Simulation summary

C12H15ClN2OS in P-1; r2SCAN+SOC; spin-splitting energy ΔE (VB) 0.00 meV; valence-band spin-splitting constant 0.00 eV Å; spin splitting ΔCB 0.00 meV; spin-splitting coefficient αCB 0.00 eV Å